PBEsol gives LaY₃O (P4/mmm, tetragonal) (remark: doubtful: the cell and its end members may not have kept one structure) an energy of mixing from La4O and Y4O in the Pm-3m structure of -15.90 meV/atom.